First-principles data

## orthorhombic Ni₃Ru₅ (space group Pmm2, #25), under biaxial strain of -1.2% in the (001) plane
PET-OMat-S (machine-learned potential) results
strain energy: 5.636 meV atom⁻¹
mean biaxial stress (tension positive): -5.998 GPa

## monoclinic SnBa₅SbI₃ (space group Cm, #8)
r2SCAN+rVV10 results
ρ: 4.84 g/cm^3
energy relative to the most stable decomposition products: 8 meV atom⁻¹
cohesive energy per atom: 3.71 eV per atom

## tetragonal Be₈Fe₄Sc (space group I4/mmm, #139)
DFT-PBE results
atomic volume: 10 Å³/atom

## TaTiCo6 (space group P-6m2)
PET-OMat-S (machine-learned potential) results
enthalpy of formation: -0.2 eV per atom

## α-Ti (space group P6₃/mmc, #194), under biaxial strain of +0.8% in the (0001) plane
PET-MAD-S 1.6 (machine-learned potential) results
min. optical phonon freq. at Γ (imag. as negative): 115.5 1/cm

## orthorhombic AlOI (space group Pmmn, #59)
rev-vdW-DF2 results
ρ: 4.87 g/cm^3
energy relative to the most stable decomposition products: 174 meV atom⁻¹

## trigonal Hg₂Hf₃B₄ (space group P3̄m1, #164)
DFT (LDA) results
net spin moment: 0.0 μ_B/atom

## tetragonal ordered Hg₀.₅Zn₀.₅Cl₂ (space group I4̄, #82)
r2SCAN+D4 results
atomic volume: 27 Å³/atom

## trigonal Fe₃TlO₆ (space group P312, #149)
r2SCAN+U results
ρ: 5.26 g/cm^3
energy relative to the most stable decomposition products: 243 meV atom⁻¹

## LaAl2 (space group Fd-3m), on the lattice of CaAl2
WC results
theoretical bandgap: 0.0 eV
experimental value: unstrained LaAl2 (Fd-3m): band gap 0 eV (a metal, no gap)

## AlB2-type CrB₂
DFT-r2SCAN results
enthalpy of formation: -0.4 eV per atom
experimental value: formation enthalpy -125.5 kJ/mol, or -0.4336 eV/atom (hexagonal, 298 K)

## monoclinic Cr₂MnS₄ (space group C2/m, #12)
DFT-r2SCAN results
net spin moment: 0.0 μ_B/atom
experimental value: Cr2MnS4 (spinel, Fd-3m): saturation moment per atom 0.181 μB (4.2 K, at 10 kOe)

## tetragonal SnPbO₂ (space group P4mm, #99), sheet, 1L
rev-vdW-DF2 results
cleavage energy Ecl: 0.4 J/m^2

## CuInSe₂:Zn ([Zn] = 10^17.2 cm⁻³, growth temperature 600 °C, anion share 0.4, Cu share 0.8)
VASP (PBEsol with hybrid band edges) results
log10 of the p-type carrier density in 1/cm³: 4.292
acceptor ionization energy: 0.0546 eV
thermodynamic supersaturation: -0.710 eV

## orthorhombic SnGaIr (space group Cmce, #64)
DFT-r2SCAN results
ρ: 11.35 g/cm^3
cohesive energy per atom: 4.64 eV per atom
DOS at the Fermi level: 0.441 per eV per atom

## B2 AlRh, pressurized to 1.5 GPa
AM05 results
mean density of states in a window of roughly ±0.2 eV centred on EF: 0.258 states/eV per atom
average vF: 5.801 10⁵ m/s
orientationally averaged unscreened plasma frequency: 4.931 eV
mean ρ0 × λ over crystal directions: 17.00 10⁻¹⁶ Ω m²